Simulation summary

AlSe in R3m by r²SCAN+rVV10 → sliding barrier ΔE_slide 1.05 meV/Å², energy barrier for interlayer sliding at the more resistant gap if two exist 1.05 meV/Å²
gamma-GaSe by r²SCAN+D4 → sliding barrier ΔE_slide 1.07 meV/Å²
TbGaI in P-3m1 by vdW-DF3-opt2 → sliding barrier ΔE_slide 1.49 meV/Å², energy barrier for interlayer sliding at the more resistant gap if two exist 1.49 meV/Å²
LaIrI in P-3m1 by r²SCAN+rVV10 → sliding barrier ΔE_slide 1.29 meV/Å², energy barrier for interlayer sliding at the more resistant gap if two exist 1.29 meV/Å²